First-principles data

1. TiCo6Al5(010) in Cmmm, 6.0 Å film: HSE06 density of electronic states g(E) within roughly 0.2 eV on either side of the Fermi level 0.405 states/eV per atom
2. Ru6Ge2Si in P-6: HSE06 density of electronic states g(E) within roughly 0.2 eV on either side of the Fermi level 0.287 states/eV per atom
3. SrNiMnGe2 in I-4m2: PBEsol density of electronic states g(E) within roughly 0.2 eV on either side of the Fermi level 0.657 states/eV per atom, spin polarization ratio near the Fermi energy 9.74 %, maximum spin magnetic moment on a single atom 2.809 Bohr magnetons, magnetocrystalline anisotropy energy (positive for an easy axis) 0.034 meV/atom, magnetocrystalline anisotropy energy per unit volume (positive values favor an easy axis) 0.303 MJ/m³, orbital magnetic moment of the most magnetic element 0.005 Bohr magnetons
4. NbCu7 in Fm-3m, -0.8% biaxial strain in the (001) plane: PBEsol (remark: doubtful: a missing or small moment may come from starting with too little spin, or none) density of electronic states g(E) within roughly 0.2 eV on either side of the Fermi level 1.008 states/eV per atom, maximum spin magnetic moment on a single atom 0.001 Bohr magnetons
5. Ga4SeTe5 in R-3m: LDA density of electronic states g(E) within roughly 0.2 eV on either side of the Fermi level 0.414 states/eV per atom
6. Ca2O2Cl3 in C2/m, -1% uniaxial strain along [100]: MN15-L density of electronic states g(E) within roughly 0.2 eV on either side of the Fermi level 0.579 states/eV per atom
7. Ti4TaC5 in I4/m, at 15 GPa: r²SCAN density of electronic states g(E) within roughly 0.2 eV on either side of the Fermi level 0.192 states/eV per atom
8. Mn6Si3Ge in R3m, at 6 GPa: r²SCAN density of electronic states g(E) within roughly 0.2 eV on either side of the Fermi level 0.582 states/eV per atom, spin polarization ratio near the Fermi energy 14.73 %, maximum spin magnetic moment on a single atom 1.799 Bohr magnetons
9. MoGeSi in Fdd2: r2SCAN+rVV10 density of electronic states g(E) within roughly 0.2 eV on either side of the Fermi level 0.237 states/eV per atom
10. Zr3STe5 in P3m1: SCAN+rVV10 density of electronic states g(E) within roughly 0.2 eV on either side of the Fermi level 0.214 states/eV per atom
11. WCo2Ni in P4/mmm, -1.2% uniaxial strain along [001]: r²SCAN (remark: doubtful: the average over energy may be far from the value at the Fermi level itself, and can even change the other way) density of electronic states g(E) within roughly 0.2 eV on either side of the Fermi level 0.486 states/eV per atom
12. AgCu5(110) in P4/mmm, 3.7 Å film: HSE06 density of electronic states g(E) within roughly 0.2 eV on either side of the Fermi level 0.242 states/eV per atom
13. LaScRhSi2(100) in I-4m2, 8.3 Å film: TASK density of electronic states g(E) within roughly 0.2 eV on either side of the Fermi level 0.593 states/eV per atom
14. TiGaAl in P4/nmm: vdW-DF-cx density of electronic states g(E) within roughly 0.2 eV on either side of the Fermi level 0.532 states/eV per atom
15. CaYRh4Sn2(11-20) in P-6m2, 8.9 Å film: r2SCAN+SOC density of electronic states g(E) within roughly 0.2 eV on either side of the Fermi level 0.615 states/eV per atom
16. KCu4Bi3 in P4/mmm: r²SCAN density of electronic states g(E) within roughly 0.2 eV on either side of the Fermi level 0.244 states/eV per atom
17. Y3ZnCu2 in P4/mmm: r2SCAN+D3(BJ)+SOC density of electronic states g(E) within roughly 0.2 eV on either side of the Fermi level 0.612 states/eV per atom
18. CaIn2SnBi2(010) in Pmc21, 10.7 Å film: PBEsol density of electronic states g(E) within roughly 0.2 eV on either side of the Fermi level 0.376 states/eV per atom
19. LuNi(010) in Pnma, 4.0 Å film: PBEsol density of electronic states g(E) within roughly 0.2 eV on either side of the Fermi level 0.519 states/eV per atom
20. Mo2Ga in I4/mmm: rVV10 density of electronic states g(E) within roughly 0.2 eV on either side of the Fermi level 0.895 states/eV per atom, ⟨vF⟩ 3.162 10⁵ m/s
21. V5CuCo4 in P4/mmm: r2SCAN-L density of electronic states g(E) within roughly 0.2 eV on either side of the Fermi level 1.137 states/eV per atom
22. AuSn2In in I-4m2, on the lattice of AuAg2In: PBEsol density of electronic states g(E) within roughly 0.2 eV on either side of the Fermi level 0.346 states/eV per atom, unscreened plasma energy averaged over polarisation directions 9.912 eV, free-carrier plasma energy in the ab plane 9.740 eV, unscreened plasma frequency along c 10.25 eV, directionally averaged resistivity–mean free path product 7.171 10⁻¹⁶ Ω m², basal-plane ρλ 7.374 10⁻¹⁶ Ω m²
23. Pd6Se in R-3m, on the lattice of Pd6Te: rev-vdW-DF2 density of electronic states g(E) within roughly 0.2 eV on either side of the Fermi level 0.831 states/eV per atom
24. dicobalt silicide in P-62m: r²SCAN density of electronic states g(E) within roughly 0.2 eV on either side of the Fermi level 0.224 states/eV per atom, spin polarization ratio near the Fermi energy -0.31 %, maximum spin magnetic moment on a single atom 1.405 Bohr magnetons